| Compound | Symmetry | System | Functional | Remark | Result |
|---|---|---|---|---|---|
| As₄Ca₃La₂ | Pnma, orthorhombic | spin polarisation off | r²SCAN | - | volume 28.8 Å³ per atom |
| AlCu₄P₂ | Amm2, orthorhombic | - | r2SCAN+rVV10 | - | energy of formation -0.09 eV per atom |
| Sb₄Se₇Sn | P2₁/m, monoclinic | - | HSE | - | theoretical widest gap near the Fermi level 0.704 eV; theoretical gap between filled and empty levels 0.704 eV |
| CrNi₃O₁₆P₄ | Pm, monoclinic | - | HSE | - | theoretical band gap 0.68 eV |
| InS₂Sc₄ | Cmcm, orthorhombic | - | r²SCAN | - | interband ε2 (3 eV) 8.4; interband ε2 (5 eV) 7.0 |
| In₃Ir₂Zr₃ | P6̄2m, hexagonal | - | r²SCAN | - | colour CIELAB (L*) 80; colour CIELAB (a*) -1; colour CIELAB (b*) 5; colour CIELAB (C*) 5 |
| GeO₄Rb₄ | P2₁/c, monoclinic | - | r²SCAN | - | electrons per atom (filled shells, Rb 4p) 6.0; band centre from the valence band top (filled shells, Rb 4p) -10.02 eV; electrons per atom (filled shells, Ge 4s) 0.6; band centre from the valence band top (filled shells, Ge 4s) -5.52 eV; electrons per atom (filled shells, Ge 4p) 1.0; band centre from the valence band top (filled shells, Ge 4p) -2.67 eV |
| cubic O₃Sc₂ | - | F substituting for O (F(O)), in the growth environment that most promotes this defect | r2SCAN with HSE06 band edges | - | formation energy with Fermi level in mid gap -1.57 eV |
| At₄CuIn | I4̄, tetragonal | - | r2SCAN+rVV10 shifted to the HSE06 gap | - | refractive index at long wavelengths 2.47; electronic permittivity 6.11; refractive index at 589 nm 2.85; birefringence at long wavelengths 0.031; birefringence at 589 nm 0.045; onset of direct absorption at 1 per μm 1.66 eV |
| AgCdSn₂Sr | I4̄m2, tetragonal | - | HSE | doubtful: it includes the strain energy of another functional's geometry | energy of formation -0.39 eV per atom |
| BaPd2Ag3 | P6/mmm | - | r²SCAN | - | reflectance (450 nm) 42 %; reflectance (550 nm) 49 %; reflectance (633 nm) 53 %; reflectance (650 nm) 55 % |
| AgSiY | P2₁/m, monoclinic | - | r²SCAN | - | resistivity times mean free path along worst axis 242 ×10⁻¹⁶ Ω m² |